{"compound": "ScAl4N5", "space_group": "Immm", "method": "DFT (r2SCAN)", "atomic volume [Å³ per atom]": 9}